Compound; Space group; Theory; Result
α-BeI2; -; r2SCAN+rVV10; "rms vibrational amplitude of beryllium along a single axis at T = 298 K 0.166 Å; rms vibrational amplitude of iodine along a single axis at T = 298 K 0.172 Å"
O4Rb4Sn; P-1; r2SCAN meta-GGA; "rms vibrational amplitude of rubidium along a single axis at T = 298 K 0.147 Å; rms vibrational amplitude of tin along a single axis at T = 298 K 0.106 Å; rms vibrational amplitude of oxygen along a single axis at T = 298 K 0.147 Å"
LiNbO3-type FeO3Sc; R3c; r2SCAN+U; "rms vibrational amplitude of iron along a single axis at T = 298 K 0.065 Å; rms vibrational amplitude of scandium along a single axis at T = 298 K 0.065 Å; rms vibrational amplitude of oxygen along a single axis at T = 298 K 0.072 Å"
rhombohedral FLaO; -; r2SCAN meta-GGA; "rms vibrational amplitude of lanthanum along a single axis at T = 298 K 0.067 Å; rms vibrational amplitude of oxygen along a single axis at T = 298 K 0.083 Å; rms vibrational amplitude of fluorine along a single axis at T = 298 K 0.095 Å"
MgSO4·5H2O; P-1; r2SCAN+rVV10; "rms vibrational amplitude of magnesium along a single axis at T = 298 K 0.109 Å; rms vibrational amplitude of hydrogen along a single axis at T = 298 K 0.189 Å; rms vibrational amplitude of sulfur along a single axis at T = 298 K 0.099 Å; rms vibrational amplitude of oxygen along a single axis at T = 298 K 0.135 Å"
SnYb2; P6_3/mmc; r2SCAN meta-GGA; "rms vibrational amplitude of ytterbium along a single axis at T = 298 K 0.119 Å; rms vibrational amplitude of tin along a single axis at T = 298 K 0.100 Å"
NiPt3Si4; P2_1/m; r2SCAN meta-GGA; "rms vibrational amplitude of nickel along a single axis at T = 298 K 0.078 Å; rms vibrational amplitude of platinum along a single axis at T = 298 K 0.068 Å; rms vibrational amplitude of silicon along a single axis at T = 298 K 0.073 Å"
G-phase Co16Si7Ta6; -; r2SCAN meta-GGA; "rms vibrational amplitude of tantalum along a single axis at T = 298 K 0.059 Å; rms vibrational amplitude of cobalt along a single axis at T = 298 K 0.057 Å; rms vibrational amplitude of silicon along a single axis at T = 298 K 0.060 Å"
Mn3B7O13I; F-43c; r2SCAN+U; "rms vibrational amplitude of manganese along a single axis at T = 298 K 0.095 Å; rms vibrational amplitude of boron along a single axis at T = 298 K 0.067 Å; rms vibrational amplitude of oxygen along a single axis at T = 298 K 0.066 Å; rms vibrational amplitude of iodine along a single axis at T = 298 K 0.090 Å"
Hf2SSe3; Pmn2_1; r2SCAN+rVV10; "rms vibrational amplitude of hafnium along a single axis at T = 298 K 0.094 Å; rms vibrational amplitude of selenium along a single axis at T = 298 K 0.089 Å; rms vibrational amplitude of sulfur along a single axis at T = 298 K 0.089 Å"
F6FeGa; R-3; r2SCAN+U; "rms vibrational amplitude of iron along a single axis at T = 298 K 0.073 Å; rms vibrational amplitude of gallium along a single axis at T = 298 K 0.072 Å; rms vibrational amplitude of fluorine along a single axis at T = 298 K 0.102 Å"
CDy2Fe2Si2; C2/m; r2SCAN meta-GGA; "rms vibrational amplitude of dysprosium along a single axis at T = 298 K 0.067 Å; rms vibrational amplitude of iron along a single axis at T = 298 K 0.064 Å; rms vibrational amplitude of silicon along a single axis at T = 298 K 0.071 Å; rms vibrational amplitude of carbon along a single axis at T = 298 K 0.073 Å"
Mo; Im-3m; r2SCAN meta-GGA; rms vibrational amplitude of molybdenum along a single axis at T = 298 K 0.053 Å
Ag3Ga2InSe6; I-4; r2SCAN+rVV10; "rms vibrational amplitude of silver along a single axis at T = 298 K 0.199 Å; rms vibrational amplitude of indium along a single axis at T = 298 K 0.132 Å; rms vibrational amplitude of gallium along a single axis at T = 298 K 0.122 Å; rms vibrational amplitude of selenium along a single axis at T = 298 K 0.138 Å"
CaNiO8Pt3; R-3m; r2SCAN+U; "rms vibrational amplitude of calcium along a single axis at T = 298 K 0.098 Å; rms vibrational amplitude of nickel along a single axis at T = 298 K 0.083 Å; rms vibrational amplitude of platinum along a single axis at T = 298 K 0.072 Å; rms vibrational amplitude of oxygen along a single axis at T = 298 K 0.086 Å"
CoHo2In8; P4/mmm; r2SCAN meta-GGA; "rms vibrational amplitude of holmium along a single axis at T = 298 K 0.083 Å; rms vibrational amplitude of cobalt along a single axis at T = 298 K 0.086 Å; rms vibrational amplitude of indium along a single axis at T = 298 K 0.096 Å"
Ba4Cd3Gd2S10; Cmc2_1; r2SCAN+rVV10; "rms vibrational amplitude of barium along a single axis at T = 298 K 0.104 Å; rms vibrational amplitude of gadolinium along a single axis at T = 298 K 0.093 Å; rms vibrational amplitude of cadmium along a single axis at T = 298 K 0.124 Å; rms vibrational amplitude of sulfur along a single axis at T = 298 K 0.103 Å"
BaCr4S7; P2_1/c; r2SCAN meta-GGA; "rms vibrational amplitude of barium along a single axis at T = 298 K 0.128 Å; rms vibrational amplitude of chromium along a single axis at T = 298 K 0.079 Å; rms vibrational amplitude of sulfur along a single axis at T = 298 K 0.090 Å"
ScSn2; I41/amd; r2SCAN meta-GGA; "rms vibrational amplitude of scandium along a single axis at T = 298 K 0.092 Å; rms vibrational amplitude of tin along a single axis at T = 298 K 0.095 Å"
Al2CaMg2N4; Cm; r2SCAN meta-GGA; "rms vibrational amplitude of calcium along a single axis at T = 298 K 0.083 Å; rms vibrational amplitude of magnesium along a single axis at T = 298 K 0.071 Å; rms vibrational amplitude of aluminum along a single axis at T = 298 K 0.060 Å; rms vibrational amplitude of nitrogen along a single axis at T = 298 K 0.071 Å"
orthorhombic Ag3Sn; -; r2SCAN meta-GGA; "rms vibrational amplitude of silver along a single axis at T = 298 K 0.119 Å; rms vibrational amplitude of tin along a single axis at T = 298 K 0.105 Å"
AsPdSr; P6_3/mmc; r2SCAN meta-GGA; "rms vibrational amplitude of strontium along a single axis at T = 298 K 0.102 Å; rms vibrational amplitude of palladium along a single axis at T = 298 K 0.104 Å; rms vibrational amplitude of arsenic along a single axis at T = 298 K 0.106 Å"
AsCu2LiS4; I-42m; r2SCAN meta-GGA; "rms vibrational amplitude of lithium along a single axis at T = 298 K 0.147 Å; rms vibrational amplitude of copper along a single axis at T = 298 K 0.126 Å; rms vibrational amplitude of arsenic along a single axis at T = 298 K 0.088 Å; rms vibrational amplitude of sulfur along a single axis at T = 298 K 0.102 Å"
antiperovskite Mn4N; Pm-3m; r2SCAN meta-GGA; "rms vibrational amplitude of manganese along a single axis at T = 298 K 0.076 Å; rms vibrational amplitude of nitrogen along a single axis at T = 298 K 0.065 Å"
B4EuO7; Pmn2_1; r2SCAN meta-GGA; "rms vibrational amplitude of europium along a single axis at T = 298 K 0.075 Å; rms vibrational amplitude of boron along a single axis at T = 298 K 0.058 Å; rms vibrational amplitude of oxygen along a single axis at T = 298 K 0.063 Å"
Al2SbTe4; P4/nnc; r2SCAN+rVV10; "rms vibrational amplitude of aluminum along a single axis at T = 298 K 0.119 Å; rms vibrational amplitude of antimony along a single axis at T = 298 K 0.127 Å; rms vibrational amplitude of tellurium along a single axis at T = 298 K 0.119 Å"
Cu2MgSe2; R-3m; r2SCAN meta-GGA; "rms vibrational amplitude of copper along a single axis at T = 298 K 0.151 Å; rms vibrational amplitude of magnesium along a single axis at T = 298 K 0.115 Å; rms vibrational amplitude of selenium along a single axis at T = 298 K 0.096 Å"
Co3Al3Si; R-3m; r2SCAN meta-GGA; "rms vibrational amplitude of cobalt along a single axis at T = 298 K 0.063 Å; rms vibrational amplitude of aluminum along a single axis at T = 298 K 0.073 Å; rms vibrational amplitude of silicon along a single axis at T = 298 K 0.076 Å"
As2InK2Na; Ibam; r2SCAN+rVV10; "rms vibrational amplitude of potassium along a single axis at T = 298 K 0.159 Å; rms vibrational amplitude of sodium along a single axis at T = 298 K 0.137 Å; rms vibrational amplitude of indium along a single axis at T = 298 K 0.110 Å; rms vibrational amplitude of arsenic along a single axis at T = 298 K 0.116 Å"
TlZr2(PO4)3; R-3c; r2SCAN meta-GGA; "rms vibrational amplitude of thallium along a single axis at T = 298 K 0.202 Å; rms vibrational amplitude of zirconium along a single axis at T = 298 K 0.066 Å; rms vibrational amplitude of phosphorus along a single axis at T = 298 K 0.073 Å; rms vibrational amplitude of oxygen along a single axis at T = 298 K 0.117 Å"